## Hg2CdZnS4 (P-4)
DFT-r2SCAN results
total spin moment per formula unit: 0.00 μB

## tetragonal Mn-Pd-Ga compound MnPd2Ga (No. 139)
vdW-DF2 results
total spin moment per formula unit: 4.00 μB

## V2RhGa (P4/mmm)
DFT-r2SCAN results
total spin moment per formula unit: 0.00 μB

## monoclinic FeC7Br2 (No. 10)
r²SCAN+rVV10 results
remark: the magnetic order is undecided
total spin moment per formula unit: 3.99 μB